{"compound": "CaLa2Rh4Sn3", "space_group": "P-4m2", "method": "r²SCAN", "reflectance dip wavelength [nm]": 700, "reflectivity at the dip wavelength [%]": 45}
{"compound": "NbAg2Zn3", "space_group": "P4/mmm", "method": "r²SCAN", "reflectance dip wavelength [nm]": 470, "reflectivity at the dip wavelength [%]": 47}
{"compound": "Sc₃RhAl₃Sn₂", "space_group": "P-62m, hexagonal", "method": "r²SCAN", "reflectance dip wavelength [nm]": 580, "reflectivity at the dip wavelength [%]": 44}
{"compound": "SnSe₃", "space_group": "P2₁/m, monoclinic", "method": "r2SCAN+rVV10", "reflectance dip wavelength [nm]": 660, "reflectivity at the dip wavelength [%]": 45}